Simulation summary

Q: What does r²SCAN with HSE06's shift give for a-Zn₀.₅₃Hf₀.₁₇Sn₀.₁₆In₀.₁₄Ox (remark: a learned potential made the glass)?
A: The refractive index at 633 nm is 2.064.

Task: estimate the r²SCAN with HSE06's shift result for a-B₀.₉₀₁N₀.₀₉₉:H (29 at.% H, ρ = 2.025 g/cm³) (remark: a learned potential made the glass; this method failed a lab check: refractive index).
Answer: refractive index at 633 nm 2.794

Task: estimate the r²SCAN with HSE06's shift result for a-Sn₀.₅₂Ga₀.₄Al₀.₀₈Ox (remark: a learned potential made the glass).
Answer: refractive index at 633 nm 1.997

Task: estimate the r²SCAN with HSE06's shift result for amorphous zinc tin oxide (Zn₀.₅₇Sn₀.₄₃O₁.₄₃) (remark: a learned potential made the glass).
Answer: refractive index at 633 nm 2.074

Task: estimate the r²SCAN with HSE06's shift result for amorphous Sn53In31Al16 oxide (remark: a learned potential made the glass).
Answer: refractive index at 633 nm 2.033

Q: What does r²SCAN with HSE06's shift give for amorphous tin zinc oxide (Sn₀.₈Zn₀.₂O₁.₈) (remark: a learned potential made the glass)?
A: The refractive index at 633 nm is 2.086.

Q: What does r²SCAN with HSE06's shift give for a-Si₀.₃₄₄C₀.₆₅₆:H (36 at.% H, ρ = 2.080 g/cm³) (remark: a learned potential made the glass; this method failed a lab check: refractive index)?
A: The refractive index at 633 nm is 2.173.